First-principles data

Formula & Symmetry & Method & Result \\
\hline
indium & Fm$\bar{3}$m & r²SCAN & cell volume (4 atoms) 105.6 Å³ \\
IrAsSe & P2$_1$3 & PBEsol & cell volume V 210.0 Å³; number of formula units Z 4 \\
HgCdAs$_2$P$_2$ & P4$_1$ & r²SCAN & unit cell volume (24 atoms) 602.9 Å³ \\
lithium zinc thiophosphate & I$\bar{4}$ & PET-OMat-S+D3(BJ) (machine-learned potential) & unit cell volume (14 atoms) 287.1 Å³; volume per atom 20.51 Å³ \\